Computed values

At the r2SCAN level, Sn4Se3Te in Cmmm (+1.2% biaxial strain in the (010) plane) shows a distance from selenium to the furthest atom in its first coordination sphere of 3.091 Å and a relative change in the (010) interplanar spacing of -0.130 %. According to r2SCAN, CdBe2S2Se in Imm2 (-1.6% uniaxial strain along [100]) has a distance from selenium to the furthest atom in its first coordination sphere of 2.239 Å and an average lateral strain of 0.343 %. At the r2SCAN+D3(BJ) level, elemental selenium in Cmme (at 1.5 GPa) shows a distance from selenium to the furthest atom in its first coordination sphere of 2.154 Å and a dilatation ΔV/V of -8.294 %.